Simulation summary

- Zr3Zn [I4/mmm]: r2SCAN+SOC cell volume 164.5 Å³, number of formula units Z 2
- NbZn2Al [P4/mmm]: optB88-vdW cell volume 60.89 Å³, number of atoms in the cell 4
- tetragonal DyOCl: r2SCAN cell volume 100.4 Å³, number of atoms in the cell 6
- Sr2H2ICl [P4mm]: r2SCAN cell volume (Z = 1) 140.1 Å³
- Sc4SiGeS2 [P2/m]: r2SCAN-L cell volume (8 atoms) 153.7 Å³
- orthorhombic SrSnO3 [Pnma]: r2SCAN cell volume (20 atoms) 265.2 Å³
- GeO2 [C2]: r2SCAN cell volume 406.3 Å³, number of atoms in the cell 24
- SrAl4 [I4/mmm]: PET-MAD-S 1.6 (machine-learned potential) cell volume (10 atoms) 221.9 Å³
- MoAl2 [I4/mmm]: HSE06 cell volume 91.07 Å³, number of atoms in the cell 6
- alpha-TeO2 [P41212]: B3LYP cell volume (12 atoms) 196.4 Å³
- PdSi [Pmmn]: PBEsol cell volume 55.86 Å³, number of formula units Z 2, volume per atom 13.97 Å³
- alpha-quartz SiO2 [P3121]: r2SCAN cell volume (Z = 3) 113.9 Å³
- BaSrH2Br4 [Pm]: r2SCAN cell volume 227.8 Å³, number of formula units Z 1
- Zn2Ti3Ta2O13 [P-1]: r2SCAN cell volume 439.2 Å³, number of atoms in the cell 40
- LiSbF6 [R-3]: r2SCAN cell volume (hexagonal axes, 24 atoms) 305.3 Å³
- Y3Fe8Al [R3m]: r2SCAN cell volume (hexagonal axes) 576.4 Å³, number of atoms in the cell 36